{"formula": "CdSn3O4", "sg": "Amm2", "case": "+1% (001) biaxial strain", "xc": "PBEsol+D3(BJ)", "computed bandgap energy [eV]": 0.00}
{"formula": "Cu2ZrP2", "sg": "P-3m1", "case": "using the Cu2ZrAs2 cell parameters", "xc": "HSE12", "computed bandgap energy [eV]": 0.00}
{"formula": "Bi25GaO39", "sg": "P1", "xc": "r²SCAN shifted to the HSE06 gap", "n∞": 2.35, "optical permittivity ε_opt": 5.51, "optical constant n at 589 nm": 2.45, "long-wavelength birefringence": 0.006, "optical anisotropy Δn (589 nm)": 0.008, "Abbe number": 17}
{"formula": "Sr4GeTe5", "sg": "I4", "xc": "r²SCAN+rVV10", "n-type DOS effective mass [mₑ]": 0.90, "conduction band effective density of states Nc at 300 K [cm⁻³]": 2.1e+19, "energy of the next conduction band above the lowest one [eV]": 0.44, "mh* [mₑ]": 0.97, "m*_DOS,h [mₑ]": 2.1, "valence-band effective DOS at 300 K [cm⁻³]": 7.8e+19}
{"formula": "TiZnAl2", "sg": "P4/mmm", "xc": "DFT (r2SCAN)", "shear modulus μ [GPa]": 89.8, "elastic modulus (E) [GPa]": 214, "ν": 0.19, "theoretical density [g cm⁻³]": 4.62, "K [GPa]": 117, "universal anisotropy index A^U": 0.03}
{"formula": "Sc5Mg4Cu", "sg": "P4/mmm", "xc": "DFT (r2SCAN)", "volume scaling exponent of the magnetic moment": 1.65, "K [GPa]": 54.2}
{"formula": "C14 Nb2Co3Si", "xc": "DFT (PBEsol)", "square-wire resistivity ρ (w = 8 nm, T = 300 K) [μΩ-cm]": 96.3}
{"formula": "Ru6Zn5P", "sg": "Immm", "xc": "hybrid DFT (HSE06)", "computed bandgap energy [eV]": 0.00}
{"formula": "ferrocolumbite (FeNb2O6)", "xc": "r²SCAN+U", "ΔE_hull [meV per atom]": 0.0, "theoretical density [g cm⁻³]": 5.39}
{"formula": "Cu3Au(100) on a lanthanum fluorosulfide (101) substrate, lattice match 3", "xc": "r²SCAN+rVV10", "remark": "this method failed a lab check: work of separation", "W_sep [J m⁻²]": 1.34}
{"formula": "CdGeAsP", "sg": "I212121", "xc": "DFT (r2SCAN)", "hole effective mass along [001] [mₑ]": 0.19, "hole mass along the a-axis [mₑ]": 0.39, "mh* (∥ b) [mₑ]": 0.47}
{"formula": "tribarium silicate (110) on calcium metaniobate (100)", "xc": "r²SCAN+rVV10 with HSE06 band edges", "valence band lineup (film measured from the substrate) [eV]": 1.13, "conduction band lineup (film measured from the substrate) [eV]": 0.78}